Calculated properties

Compound; Symmetry; Method; Result
Ag3InF6; P21/c; r²SCAN; "cell volume V 296.0 Å³; number of atoms in the cell 20"
AsSr2; I4/mmm, No. 139; GAM; "cell volume V 422.3 Å³; number of atoms in the cell 12"
Al2TaZn; I-4m2, No. 119; SevenNet-l3i5 (machine-learned potential); cell volume V (Z = 2) 125.6 Å³
Al4S3Si4Te; Pm, No. 6; r2SCAN+rVV10; cell volume V (12 atoms) 277.3 Å³
Au2ZnSiS4; I-4; PET-MAD-S 1.6 (machine-learned potential); cell volume V (16 atoms) 325.4 Å³
AlGa4In2Sb7; Imm2, No. 44; PBEsol; "cell volume V 850.8 Å³; number of formula units Z 2"
InGaAl2N4; P-42m; LDA; "cell volume V 93.07 Å³; number of formula units Z 1"
1T-titanium(IV) telluride; -; vdW-DF3-opt2; "cell volume V 78.87 Å³; number of formula units Z 1; volume per atom 26.29 Å³"
Sb2InP3; P-6m2; WC; "cell volume V (Z = 1) 159.5 Å³; volume per atom 26.58 Å³"
Ge2Ir4Sr; P4_2/mnm, No. 136; r²SCAN; "cell volume V (14 atoms) 238.0 Å³; volume per atom 17.00 Å³"
α-uranic oxide; P-3m1, No. 164; HSE06; cell volume V (4 atoms) 50.00 Å³
FH2Na3; P-3m1, No. 164; LDA; cell volume V (Z = 1) 72.56 Å³
titanium(III) oxide chloride; Pmmn, No. 59; rVV10; "cell volume V (Z = 2) 98.47 Å³; volume per atom 16.41 Å³"
Cs2PdTe2; C2/m, No. 12; r²SCAN; cell volume V (Z = 2) 391.1 Å³
Mo3NbS8; P-6m2, No. 187; PBE+D3(BJ); cell volume V (12 atoms) 210.7 Å³
SeTeW; P-6m2, No. 187; PBE+D3(BJ); "cell volume V (6 atoms) 131.8 Å³; volume per atom 21.96 Å³"